Computed values

With r²SCAN, we obtain for Al1 C2 Nb2 Zr1 [No. 194] a net magnetic moment of 0.00 μB per formula unit.